[PBEsol] Ni₃C [P6₃22, hexagonal]: unit cell volume (Z = 2) = 75.65 Å³
[SevenNet-0 (machine-learned potential)] ordered Hf₀.₇₅Zr₀.₂₅O₂ [Pmm2, orthorhombic]: unit cell volume (12 atoms) = 136.6 Å³
[PET-MAD-S 1.6 (machine-learned potential)] Ge5Sn7 [Cm]: unit cell volume (Z = 2) = 724.9 Å³, volume per atom = 30.20 Å³
[PBEsol] AgHF₂ [R-3m, rhombohedral]: unit cell volume (hexagonal axes) = 165.7 Å³, number of formula units Z = 3, volume per atom = 13.81 Å³
[PBE] LaScGe [I4/mmm, tetragonal]: unit cell volume (Z = 4) = 316.0 Å³, volume per atom = 26.33 Å³
[r2SCAN+rVV10] K₃NaZn₁₂O₁₄ [Pm, monoclinic]: unit cell volume = 384.3 Å³, number of atoms in the cell = 30
[PBE] Ru₂Ni₂SnGeSi₂ [Pm, monoclinic]: unit cell volume = 117.7 Å³, number of formula units Z = 1
[SevenNet-l3i5 (machine-learned potential)] Nb₂WTiO₈ [Pm, monoclinic]: unit cell volume = 143.7 Å³, number of atoms in the cell = 12, volume per atom = 11.97 Å³